We ran LDA on monoclinic BaCa2Ag3O6 (barium calcium silver oxide) (space group C2/m, no. 12) (remark: doubtful: it includes the strain energy of another functional's geometry) and found that its formation enthalpy is -1.78 eV per atom.

We ran r2SCAN+rVV10 on monoclinic Ca3Al2As4 (calcium aluminum arsenide) (space group C2/c, no. 15) and found that its formation enthalpy is -1.15 eV per atom.

We ran r2SCAN on Ba2Pt3CuSb4 (space group P-4m2) and found that its formation enthalpy is -0.82 eV per atom.

We ran r2SCAN+rVV10 on Ni2MnSe3 (space group P21/m) and found that its formation enthalpy is -0.44 eV per atom.

We ran r2SCAN on 211 MAX phase Nb2AlC and found that its formation enthalpy is -0.60 eV per atom.

When hexagonal HfAu2 intermetallic (space group P6/mmm, no. 191) is calculated with r2SCAN+SOC, the formation enthalpy is -0.51 eV per atom.

When monoclinic BaLa8Ir5 intermetallic (space group C2/m, no. 12) is calculated with r2SCAN, the formation enthalpy is -0.67 eV per atom.

When orthorhombic Sc3MgAg intermetallic (space group Cmcm, no. 63) is calculated with r2SCAN, the formation enthalpy is -0.09 eV per atom.

We ran r2SCAN+rVV10 on FrNpBr6 (space group R-3m) and found that its formation enthalpy is -1.53 eV per atom.

When an atomically thin sheet of monoclinic MgCd2Cl6 (magnesium cadmium chloride) (space group C2/m, no. 12) (thickness 1 layer) is calculated with rVV10, the formation enthalpy is -1.48 eV per atom.

We ran r2SCAN on trigonal LaMgGaGe2 (lanthanum magnesium gallium germanide) (space group P3m1, no. 156) and found that its formation enthalpy is -0.59 eV per atom.

When MgHg3O4 (space group Pmmm) is calculated with MACE-MPA-0 (machine-learned potential) (remark: doubtful: it relaxed to a cell whose proportions differ from the given one's by over 8%), the formation enthalpy is -0.86 eV per atom.

When CaIn2Te4 (space group I422) is calculated with r2SCAN+rVV10, the formation enthalpy is -0.79 eV per atom.

We ran r2SCAN on tetragonal Hf4NbSn3 intermetallic (space group I4/mcm, no. 140) and found that its formation enthalpy is -0.40 eV per atom.

We ran r2SCAN on tetragonal YCo2P2 (yttrium cobalt phosphide) (space group P4/nmm, no. 129) and found that its formation enthalpy is -0.99 eV per atom.

When Zr4C2PSe (space group P-6m2) is calculated with LDA (remark: doubtful: it includes the strain energy of another functional's geometry), the formation enthalpy is -1.26 eV per atom.